compound & space group & case & theory & remark & result \\
\hline
Ba2VSi2O8 & P4bm & - & r²SCAN+U & - & electron mass (in the ab plane) 38 m_e \\
H as an interstitial at the interface of TiSi(010) on Si(110) & - & 1.59×10¹⁴ per cm² & DFT-HSE06 & the contact is strongly strained; an idealized interface; the same calculation in r2SCAN failed its lab check & energy relative to the main interface site (as an interstitial, in the interior of Si) 1.98 eV; energy relative to the main interface site (as an interstitial, in the interface) 0.00 eV; energy relative to the main interface site (as an interstitial, in the interior of TiSi) 0.53 eV \\
MgAu8Al2 & P-1 & - & DFT-r2SCAN & - & resistivity times mean free path along worst axis 19.3 ×10⁻¹⁶ Ω m² \\
cubic Y2O3 & Ia-3 & vacancy–Si defect pair (V_Y–Si_Y) & DFT-HSE06 & the host may rearrange around Si_Y–v_Y(+1) & binding energy (positive if they attract) (Si_Y(+1) + v_Y(0) → Si_Y–v_Y(+1)) 1.37 eV \\
ZrNb2C3 & P-3m1 & - & DFT-PBEsol & - & phonon-limited resistivity at 300 K 21.7 μΩ cm \\
cubic MgAl2O4(110) covered by fcc Pt(110) & - & - & r²SCAN+rVV10 & this method failed a lab check: work of separation & work of separation 1.39 J/m² \\
La4FeCl5 & C2/m & - & r²SCAN+rVV10 & - & states at the Fermi level per eV per atom of its element (La 5d) 0.23; states at the Fermi level per eV per atom of its element (La 4f) 0.040; states at the Fermi level per eV per atom of its element (Fe 3d) 0.093; states at the Fermi level per eV per atom of its element (Cl 3p) 0.005 \\
ScHf2Zn3 & P4/mmm & - & DFT-r2SCAN & - & bulk modulus 109 GPa \\
Pd(001) on TiSi2(111) (C49 structure) & - & - & r²SCAN+rVV10 & - & spacing 1.01 Å \\
Li3MoO3F3 & R3 & -1% biaxial strain in the (0001) plane & DFT-PBEsol & - & lowest optical phonon at the zone centre (negative if imaginary) 157.2 cm⁻¹; mean electronic relative permittivity 3.027; long-wavelength refractive index (mean over directions) 1.740; birefringence (extraordinary less ordinary index) -0.141 \\
Ca2Ru3O8 & C2/m & - & DFT-r2SCAN & - & hole mass (along b) 3.5 m_e; hole mass (at 4° from c) 6.8 m_e \\
CoCrF6 & P-1 & at 600 K & r²SCAN+U & - & frequency below which heat is carried (50%) 88 cm-1; frequency below which heat is carried (90%) 301 cm-1 \\
NaMgCuH4 & P21/m & - & DFT-r2SCAN & - & quadrupole coupling size (Mg) 5.37 MHz; highest NQR line (Mg) 1.50 MHz; field gradient Vzz (Cu) 1.23 ×10²¹ V/m²; field gradient's asymmetry (Cu) 0.77; quadrupole coupling size (Cu) 6.56 MHz; highest NQR line (Cu) 3.59 MHz \\
crystalline Ti3ZrC4 on amorphous HfO2 & - & - & r²SCAN with HSE06 band edges & a learned potential made the glass; doubtful & hole barrier 3.353 eV \\
Fe2Co & Cmcm & - & DFT-r2SCAN & - & colour CIELAB (L*) 77; colour CIELAB (a*) 0.00; colour CIELAB (b*) 2; colour CIELAB (C*) 2 \\
PBr7 & Pnma & (011) facet, half a layer of Br termination above Br, Br, 2 Br and Br, from the bulk band edges & DFT-HSE06 & - & surface electron affinity 5.01 eV \\
Rb3(SeO4)F & P-43m & - & DFT-r2SCAN & - & mean electron mass 0.56 m_e \\
MgZn3Se2Te2 & P3m1 & at 8 GPa & DFT-r2SCAN & - & lowest optical phonon at the zone centre (negative if imaginary) 13.98 cm⁻¹ \\
Rb5K3S4 & Pm & - & r²SCANh & - & calculated band gap 3.22 eV \\
C4Cl3CoO4Si & R3 & - & HSE06+BSE & - & energy of the lowest bright exciton 3.098 eV; refractive index at 589 nm with excitons 1.794 \\
PtB & P-3m1 & - & MGGAC & - & density of states within about 0.2 eV of the Fermi level 0.084 states/eV per atom \\
Be2CuInTe4 & I-42m & - & DFT-PBEsol & doubtful & mean electronic relative permittivity 9.955; long-wavelength refractive index (mean over directions) 3.155 \\
Gd2TiO5 & P21/c & - & DFT-r2SCAN & - & electron mass (at 21° from [101]) 2.1 m_e; electron mass (at 3° from [10−1]) 3.6 m_e; electron mass (along b) 6.6 m_e \\
Ag2NiInF8 & P2/m & - & r²SCAN+U & - & rms displacement at 298 K (Ag, a) 0.131 Å; rms displacement at 298 K (Ag, b) 0.113 Å; rms displacement at 298 K (Ag, c) 0.124 Å; rms displacement at 298 K (Ni, a) 0.118 Å; rms displacement at 298 K (Ni, b) 0.090 Å; rms displacement at 298 K (Ni, c) 0.114 Å \\